DFT results

At the HSE06 hybrid DFT level, La2ThPuSe4 (#10) shows a calculated electronic band gap of 0.0 eV.
According to r2SCAN+rVV10, CsInAl2Br8 (#148) has a hole effective mass m_h* in the (001) plane of 3.1 m₀ and a hole effective mass along c of 35 m₀.
According to r2SCAN meta-GGA, Rh2CoAl (#123) has a worst-axis resistivity scaling figure of merit ρ_0 × λ of 22.6 ×10⁻¹⁶ Ω m² and a degree of transport spin polarisation of 38 %.
According to HSE06 + SOC, holes in Ga2GeO5 (Cmcm) has a largest ratio of power factor to scattering time at 300 K of 16 ×10¹⁰ W/(m K² s), a largest ratio of power factor to scattering time at 600 K of 39 ×10¹⁰ W/(m K² s) and a largest ratio of power factor to scattering time at 900 K of 51 ×10¹⁰ W/(m K² s).
According to r2SCAN+rVV10, LiHCO3 (#2) has an avg. Bader vol. (Li) of 3.1 Å3, an avg. Bader vol. (H) of 1.3 Å3, an avg. Bader vol. (C) of 3.0 Å3 and an avg. Bader vol. (O) of 16.1 Å3.
According to r2SCAN meta-GGA, Ca2Ir2Sb (#15) has an elastic stiffness C44 of 33.1 GPa, an elastic stiffness C55 of 45.8 GPa, an elastic stiffness C66 of 50.8 GPa, an elastic stiffness C15 of -16.5 GPa, an elastic stiffness C25 of 2.6 GPa and an elastic stiffness C35 of -15.1 GPa.
At the r2SCAN meta-GGA level, Rb2GeBr3Cl2I (#1) shows a m_e* of 0.71 m₀.
According to r2SCAN + SOC, CaSn5Te6 (C2/m) (remark: The undoped crystal's own electrons and holes change the coefficient by 10 μV/K or more up to 10¹⁸ per cm³ at 600 K and up to 10¹⁹ at 900 K, and the second set's often at heavier doping and lower temperature too. Those values hang on the gap, and on giving electrons and holes the same relaxation time. r2SCAN usually makes a gap too narrow. HSE06 gives these bands a gap of 0.51 eV) has a Seebeck coefficient along the maximum-conductivity direction at zero doping and T = 300 K of 181 μV K⁻¹, a Seebeck coefficient along the maximum-conductivity direction at zero doping and T = 600 K of 83 μV K⁻¹, a Seebeck coefficient along the maximum-conductivity direction at zero doping and T = 900 K of 25 μV K⁻¹, a thermoelectric power of the undoped crystal along its second-best conducting axis at 300 K of 70 μV K⁻¹, a thermoelectric power of the undoped crystal along its second-best conducting axis at 600 K of 109 μV K⁻¹ and a thermoelectric power of the undoped crystal along its second-best conducting axis at 900 K of 2 μV K⁻¹.
At the r2SCAN + SOC level, holes in AgInSeS (I212121) (remark: The undoped crystal's own electrons and holes change the coefficient by 10 μV/K or more up to 10¹⁸ per cm³ at 600 K and up to 10¹⁹ at 900 K, and the second set's often at heavier doping and lower temperature too. Those values, of which some even have their sign reversed, hang on the gap, and on giving electrons and holes the same relaxation time. r2SCAN usually makes a gap too narrow. HSE06 gives these bands a gap of 1.23 eV) shows a thermopower S with 1e+18 carriers/cm³ at 300 K of 474 μV K⁻¹, a thermopower S with 1e+19 carriers/cm³ at 300 K of 286 μV K⁻¹, a thermopower S with 1e+20 carriers/cm³ at 300 K of 144 μV K⁻¹ and a thermopower S with 1e+21 carriers/cm³ at 300 K of 65 μV K⁻¹.
According to r2SCAN+rVV10, In2SbP (P-4m2) has a ratio of bulk to shear moduli (K/G) of 2.10, a longitudinal sound velocity of 4.14 km/s, a S-wave velocity V_S of 2.23 km/s, a Debye sound velocity v_D of 2.49 km/s, a T_D of 239 K and a glass limit of κ_lat of 0.50 W m-1 K-1.
At the r2SCAN meta-GGA level, LaYPdZn (#38) shows an unscreened free-carrier plasma energy ħω_p of 3.46 eV, a lowest bare plasma energy over all polarisations of 3.03 eV, an energy of the lowest plasmon mode of 11.92 eV, a localized surface plasmon resonance quality factor −ε_1/ε_2 at 633 nm of 0.63, an absorptance averaged over the solar spectrum in the opaque limit of 39 % and a daylight transmittance of a 10 nm film of 38 %.
According to optB88-vdW, AgCu (#194) has a mean density of states in a window of roughly ±0.2 eV centred on E_F of 0.272 states/eV per atom and a mean Fermi speed of 8.509 10⁵ m/s.
According to r2SCAN meta-GGA, Co3Ge (#225) has a D_calc of 9.19 g/cm^3, a cohesion energy of 4.51 eV/atom and a total DOS at the Fermi energy of 0.73 per eV per atom.
At the r2SCAN+rVV10 level, YAuGeTe3 (Cmcm) shows an ε_2 at 0.5 eV excluding the intraband (Drude) term of 0.56, an ε_2 at 0.75 eV excluding the intraband (Drude) term of 1.2, an ε_2 at 1 eV excluding the intraband (Drude) term of 2.0, an ε_2 at 1.25 eV excluding the intraband (Drude) term of 4.7, an ε_2 at 1.5 eV excluding the intraband (Drude) term of 5.8 and an ε_2 at 2 eV excluding the intraband (Drude) term of 17.
At the r2SCAN+rVV10 level, a W(111) [Pm-3n]/InSe(0001) [P-6m2] junction shows a minimum distance across the interface d_min of 2.52 Å and an interface dipole of -0.69 eV.
At the r2SCAN+rVV10 level, La2CoSb4 (#115) shows an avg. Bader vol. (La) of 22.9 Å3, an avg. Bader vol. (Co) of 15.3 Å3 and an avg. Bader vol. (Sb) of 33.1 Å3.
At the r2SCAN meta-GGA level, Cs2PtHgH6 (#164) shows an energy above the ground-state hull of 74 meV/atom, a cohesion energy of 2.51 eV/atom, a D_calc of 4.36 g/cm^3 and an E_form (SOC) of -0.349 eV/atom.
According to r2SCAN meta-GGA, Ba2PtSi (#11) has a Pt–Si nearest-neighbor distance of 2.42 Å and a Ba–Pt nearest-neighbor distance of 3.22 Å.
According to DFT (PBEsol), a neutral missing Ni atom (V_Ni) in Nb6NiCu (#139) (32-atom host supercell, chemical potentials taken from the elemental phases) has a formation energy of 2.2 eV.
At the r2SCAN+rVV10 level, the (10-10) face of IrCo2NiGa4 (#166) (slab thickness = 4.7 Å) shows a net magnetization of 0.4 μ_B/atom.
According to HSE06+D3(BJ), SnTiSe2Te2 (#156) has a lowest optical-branch frequency at the BZ center (negative for an imaginary mode) of 28.64 cm-1.
At the r2SCAN and r2SCAN+rVV10 level, ZnInAlTe2Se2 (#1) shows a RI for light linearly polarised in the direction θ = 70° (from z), φ = 170° (from x) of 2.676, a RI for light linearly polarised in the direction θ = 49° (from z), φ = 62° (from x) of 2.690 and a RI for light linearly polarised in the direction θ = 47° (from z), φ = −81° (from x) of 2.746.
According to r2SCAN+rVV10, BaPdBr5 (#15) has a reflectivity (450 nm) of 11 %, a reflectivity (550 nm) of 33 %, a reflectivity (633 nm) of 31 % and a reflectivity (650 nm) of 31 %.
At the r2SCAN meta-GGA level, Mo3Si on top of InGaAs2(110) shows a specific interfacial energy of 1.67 J/m^2.
At the DFT (PBEsol) level, Sr4S3O (#12) shows a lowest optical-branch frequency at the BZ center (negative for an imaginary mode) of 20.38 cm-1, an average ε_∞ of 4.846 and a static refractive index n(0) averaged over directions of 2.201.
According to r2SCAN+rVV10, BaV2O2F8 (#2) (at T = 300 K) has a Λ_median of heat-carrying phonons of 8.9 nm, a v_median of heat-carrying phonons of 2.3 km/s and a median lifetime of heat-carrying phonons of 3.7 ps.
At the r2SCAN+rVV10 level, non-crystalline SiMgON (31.3 at.% Si, 9.4 at.% Mg, 33.8 at.% O and 25.5 at.% N) (remark: a learned potential made the glass) shows a material density of 2.851 g/cm^3, a Young modulus of 147.142 GPa, an average cation coordination number of 4.137, an average bond distance of 1.785 Å and a formation energy of -2.098 eV/atom.
According to r2SCAN meta-GGA, BaLa2TiN4 (#63) has an average electronic contribution to the dielectric constant of 7.25.
At the r2SCAN meta-GGA level, Sb_i diffusion in zinc-blende GaAs (singly positive) shows a migration energy E_m for 3D transport of 0.89 eV.
According to r2SCAN+U, ZnNi2F6 (#136) has a hole effective mass m_h* in the (001) plane of 6.5 m₀ and a hole effective mass along c of 2.8 m₀.
At the r2SCAN+rVV10 level, a HfO2(110) [Fm-3m]/Sc2S3(001) [Fddd] junction shows a work per unit area to separate the interface into two free surfaces of 1.66 J/m^2, a minimum distance across the interface d_min of 1.94 Å and an interface dipole of -0.69 eV.
At the r2SCAN + SOC level, NaMnF3 (R3c) shows a magnetic anisotropy constant K of -0.016 MJ/m³ and a magnetic anisotropy energy (MAE) of -0.0064 meV per magnetic atom.